AgZnNi₂F₈ [#12], at T = 600 K by r²SCAN+U → phononic part of the thermal conductivity for heat flow along the crystallographic a axis 2.3 W/(m K), lattice contribution to the b-axis thermal conductivity 2.2 W/(m K), LTC along the c-axis 2.7 W/(m K)
CaMgSe₂ [#38] by DFT (r2SCAN) → electron effective mass 0.27 m0
vertical SnS₂/GaS heterostructure of monolayers by HSE06 with r²SCAN's spin-orbit shift → computed band gap Eg of GaS 3.30 eV, computed band gap Eg of SnS₂ 2.46 eV
MgMo₃S₄ [#2] by r²SCAN with spin–orbit coupling (remark: The undoped crystal's own electrons and holes change the coefficient by 10 μV/K or more up to 10¹⁸ per cm³ at 900 K, and the second set's often at heavier doping and lower temperature too. Those values hang on the gap, and on giving electrons and holes the same relaxation time. r2SCAN usually makes a gap too narrow. HSE06 gives these bands a gap of 1.89 eV) → Seebeck coefficient S of the undoped material in its most conductive direction at 900 K -331 μV/K, undoped Seebeck coefficient along the second-best conducting direction at 900 K -403 μV/K, Seebeck coefficient α without doping (third most conductive axis, T = 900 K) -30 μV/K